Computed values

Calculations on Fe11Co5 in Pm-3m, cubic with DFT-r2SCAN yield a total magnetization per formula unit of 38.37 Bohr magnetons.
With DFT-r2SCAN, we obtain for TaCoGe in F-43m a total magnetization per formula unit of 0.00 Bohr magnetons.
Calculations on stannite Ag2CdGeSe4 with DFT-HSE06 yield a total magnetization per formula unit of 0.00 Bohr magnetons.
With DFT (LDA), we obtain for L12 Pd3Fe a total magnetization per formula unit of 4.14 Bohr magnetons.
With AM05, we obtain for Sr2NiMoO6 in Fm-3m (remark: other calculations of this phase find no net moment) a total magnetization per formula unit of 2.0 Bohr magnetons.
With r2SCAN+U+rVV10, we obtain for SrTe2 in I4/mcm, tetragonal a total magnetization per formula unit of 0.00 Bohr magnetons.
With DFT-r2SCAN, we obtain for Sr5Al in P4/mmm a total magnetization per formula unit of 0.00 Bohr magnetons.
With DFT-r2SCAN, we obtain for Y4Ga3Sn in Pmm2, orthorhombic a total magnetization per formula unit of 1.11 Bohr magnetons.